tetragonal V2RhPd (space group P4/mmm, no. 123)
functional: r2SCAN + SOC
orbital moments (spins along c, V): -0.010 μB
orbital moments (spins along a, V): -0.008 μB

monoclinic Ni2Pt2Cu3 (space group C2/m, no. 12)
functional: r2SCAN + SOC
orbital moments (spins along b, Pt): 0.059 μB

rhombohedral BaV6S8 (space group R-3, no. 148)
functional: r2SCAN + SOC
orbital moments (spins along c, V): -0.023 μB
orbital moments (spins along a, V): -0.022 μB

BaLaCrTiO6 (space group F-43m)
functional: r2SCAN + SOC
orbital moments (spins along c, Cr): -0.024 μB
orbital moments (spins along a, Cr): -0.024 μB

cubic MnNiRhSn (space group F-43m, no. 216)
functional: r2SCAN + SOC
orbital moments (spins along a, Mn): 0.014 μB
orbital moments (spins along a, Ni): 0.037 μB
orbital moments (spins along a, Rh): 0.020 μB

tetragonal Ni15PtAl4 (space group P4/mmm, no. 123)
functional: r2SCAN + SOC
orbital moments (spins along a, Pt): 0.143 μB

cubic Ni2IrGa (space group F-43m, no. 216)
functional: r2SCAN + SOC
orbital moments (spins along a, Ir): 0.061 μB

orthorhombic KY2MnO5 (space group Immm, no. 71)
functional: r2SCAN + SOC
orbital moments (spins along b, Mn): -0.019 μB

cubic ScZrCoIr (space group F-43m, no. 216)
functional: r2SCAN + SOC
orbital moments (spins along a, Sc): -0.015 μB
orbital moments (spins along a, Zr): -0.020 μB
orbital moments (spins along a, Co): 0.039 μB
orbital moments (spins along a, Ir): 0.024 μB

tetragonal MnPt5Cu2 (space group I4/mmm, no. 139)
functional: r2SCAN + SOC
orbital moments (spins along c, Cu): -0.003 μB

monoclinic MnAsTe4 (space group P2/m, no. 10)
functional: r2SCAN + SOC
orbital moments (spins along b, Mn): 0.064 μB

V2FeRh (space group P4/mmm)
functional: r2SCAN + SOC
orbital moments (spins along c, V): -0.011 μB
orbital moments (spins along c, Rh): -0.010 μB
orbital moments (spins along a, V): -0.008 μB
orbital moments (spins along a, Rh): -0.018 μB

cubic MnNiZnGa (space group F-43m, no. 216)
functional: r2SCAN + SOC
orbital moments (spins along a, Mn): 0.008 μB
orbital moments (spins along a, Ni): 0.027 μB

Rh2VAl (space group P4/mmm)
functional: r2SCAN + SOC
orbital moments (spins along [1 −1 0], V): -0.004 μB
orbital moments (spins along [110], V): -0.007 μB

hexagonal Sc2Co3Pd (space group P63/mmc, no. 194)
functional: r2SCAN + SOC
orbital moments (spins along c, Co): 0.062 μB
orbital moments (spins along c, Pd): 0.005 μB
orbital moments (spins along a, Co): 0.060 μB

monoclinic BiCrO3 (space group P21/c, no. 14)
functional: r2SCAN + SOC
orbital moments (spins along b, Cr): -0.035 μB